DFT results

| Formula | Symmetry | System | Theory | Remark | Result | experiment |
|---|---|---|---|---|---|---|
| ordered HgBr$_{0.5}$I$_{0.5}$ | P4$_2$cm | using the Au$_2$BrI cell parameters | rVV10 | - | lowest optical phonon at the zone centre (negative if imaginary) -54.95 cm⁻¹ | - |
| ScTi2Ir3 | P4/mmm | - | r2SCAN meta-GGA | - | interband ε2 (0.5 eV) 60; interband ε2 (0.75 eV) 27; interband ε2 (1 eV) 18; interband ε2 (1.25 eV) 20; interband ε2 (1.5 eV) 21; interband ε2 (2 eV) 35 | - |
| C$_6$H$_{11}$N$_3$O$_3$ | P2$_1$ | - | r²SCAN+rVV10 | - | elastic constant (C11) 32.5 GPa; elastic constant (C12) 10.8 GPa; elastic constant (C13) 12.6 GPa; elastic constant (C22) 27.4 GPa; elastic constant (C23) 9.6 GPa; elastic constant (C33) 30.6 GPa | - |
| Ba$_3$Ir$_2$O$_9$ | R-3c | evaluated at temperature T = 300 K | r2SCAN meta-GGA | - | median free path (heat carriers) 13 nm; median speed (heat carriers) 2.0 km/s; median lifetime (heat carriers) 6.3 ps | - |
| La$_8$GeP$_3$Te$_4$ | R-3m | - | r²SCAN+rVV10 | - | interband ε2 (3 eV) 7.1; interband ε2 (5 eV) 8.9 | - |
| Ca2In2O5 | Ima2 | - | r2SCAN meta-GGA | without LO-TO splitting | highest zone-center phonon frequency 680 cm-1 | - |
| YMnFeSi$_2$ | I-4m2 | - | HSE06 hybrid DFT | - | calculated band gap 0.00 eV | - |
| YHg | Pm-3m | - | r2SCAN meta-GGA | - | vibrational free energy (50 K) 13 meV/atom; vibrational free energy (100 K) 3 meV/atom; vibrational free energy (200 K) -32 meV/atom; vibrational free energy (298 K) -79 meV/atom; vibrational free energy (600 K) -268 meV/atom; vibrational free energy (1000 K) -579 meV/atom | - |
| Be2SnSiAs4 | I-4 | Al on Be's site, site 2c at 0 0.5 0.25 | HSE06 hybrid DFT | further charges may be stable | transition level above valence band (+1/0) 1.29 eV; transition level below conduction band (+1/0) 0.03 eV | - |
| FrAgF5 | Immm | - | r2SCAN meta-GGA | - | energy above hull 1 meV/atom; density 5.44 g/cm³; formation energy with spin-orbit coupling -1.679 eV/atom | - |
| Zr$_3$Pd$_4$Ge$_4$ | Immm | - | r2SCAN meta-GGA | - | electrons per atom (filled shells, Ge 4p) 3.0; band centre from the Fermi level (filled shells, Ge 4p) -3.68 eV | - |
| AlVO4 | F-43m | at 1.5 GPa | DFT (PBEsol) | without LO-TO splitting | highest zone-center phonon frequency 1059 cm-1 | - |
| ZnAlBS$_4$ | I-4 | - | r2SCAN meta-GGA | - | bulk modulus 69 GPa | - |
| junction between AlAs and AlPSb (25% Sb), pseudomorphic on GaAs(001) | - | - | HSE06 + spin-orbit coupling | - | hole barrier from the first layer into the second -0.224 eV; calculated first layer's gap 1.971 eV; calculated second layer's gap 1.504 eV | - |
| Sr$_2$PtSn$_6$ | Amm2 | - | r2SCAN meta-GGA | - | permittivity at 633 nm (ε1) -2.4; permittivity at 633 nm (ε2) 16 | - |
| Sr$_2$IrCuGa$_4$ | Amm2 | - | r2SCAN meta-GGA | - | unscreened plasma energy of free electrons 3.93 eV; least unscreened plasma energy over polarisations 3.24 eV; lowest plasmon 13.04 eV; plasmonic quality −ε1/ε2 at 633 nm 0.67; sunlight absorbed by an opaque piece 40 %; daylight through a 10 nm film 42 % | - |
| Na$_5$YW$_4$O$_{16}$ | I4$_1$/a | - | r2SCAN meta-GGA | - | energy above hull 0.0 meV/atom; cohesive energy 5.87 eV/atom; density 5.39 g/cm³; formation energy with spin-orbit coupling -2.519 eV/atom | - |
| In(110) (I4/mmm)/BN(110) (F-43m) interface | - | - | r²SCAN+rVV10 | this method failed a lab check: work of separation | work of separation 0.40 J/m² | - |
| C14H12CuN4O4 | C2/c | - | r²SCAN+rVV10 | - | energy above hull 207 meV/atom; cohesive energy 5.13 eV/atom; density 1.77 g/cm³ | - |
| defect chalcopyrite CdAl2Te4 | I-4 | - | r²SCAN+rVV10 and r²SCAN | - | largest shear thickness coupling k2 0.7 %; largest clamped film e31f 0.13 C/m²; largest harvesting figure 0.2 GPa | - |
| Cu$_2$InAlS$_4$ | I-42m | evaluated at temperature T = 600 K | r2SCAN meta-GGA | - | frequency below which heat is carried in 100 nm grains (50%) 44 cm-1; frequency below which heat is carried in 100 nm grains (90%) 81 cm-1 | - |
| Zr$_5$GeSb$_3$ | P6$_3$/mcm | - | r2SCAN meta-GGA | - | reflectance (450 nm) 42 %; reflectance (550 nm) 48 %; reflectance (633 nm) 55 %; reflectance (650 nm) 55 % | - |
| La$_2$Ir$_2$Al | C2/c | - | r2SCAN meta-GGA | - | elastic constant (C11) 142 GPa; elastic constant (C12) 87.0 GPa; elastic constant (C13) 84.7 GPa; elastic constant (C22) 133 GPa; elastic constant (C23) 90.8 GPa; elastic constant (C33) 146 GPa | - |
| CdSiP$_2$ | I-42d | carriers: holes | PBEsol, with HSE06's band energies | - | acoustic phonons' share of the holes' resistance, to the nearest 5% 10 %; holes' density-of-states mass on HSE06's bands 0.43 mₑ | - |
| spinel Sn$_3$N$_4$ | - | - | LAK | - | bulk modulus 177 GPa | bulk modulus = 149 GPa (γ, spinel, equation of state) |
| In$_2$O$_3$-SnO$_2$ glass (35.1 mol% In$_2$O$_3$, balance SnO$_2$) | - | - | r²SCAN+rVV10 | a learned potential made the glass | density 6.74 g/cm³ | - |
| ordered Hg$_{0.5}$Zn$_{0.5}$Se | Pna2$_1$ | Hg self-interstitial (Hg$_{\mathrm{i}}$) | r²SCAN+rVV10 with HSE06 band edges | further charges may be stable | emission width at 300 K (hole capture at charge +1) 0.32 eV | - |
| V$_2$FeRu | P4/mmm | - | r2SCAN meta-GGA | - | formation energy -0.19 eV/atom | - |
| La$_2$O$_3$-Al$_2$O$_3$-SiO$_2$ glass (molar ratio 45.1:31.9:23) | - | - | r2SCAN meta-GGA | a learned potential made the glass | formation energy -3.419 eV/atom | - |
| C6H2CdN2O4 | P21/c | - | r²SCAN + spin-orbit coupling | - | valence spin splitting 0.00 meV; valence spin splitting coefficient α 0.00 eV Å; conduction spin splitting 0.00 meV; conduction spin splitting coefficient α 0.00 eV Å | - |
| Sr$_2$GdBiO$_6$ | P2$_1$/c | - | r2SCAN meta-GGA | - | electrons per atom (filled shells, Bi 6p) 1.1; band centre from the valence band top (filled shells, Bi 6p) -3.60 eV; electrons per atom (filled shells, O 2p) 5.1; band centre from the valence band top (filled shells, O 2p) -1.46 eV | - |
| VH$_2$ (110) | I4/mmm | half a plane of V termination above 2 H | r2SCAN meta-GGA | - | work function 3.05 eV | - |